Task: estimate the r²SCAN result for CsHfReO6 (Imma).
Answer: unit-cell volume 582.8 Å³ and number of formula units Z 4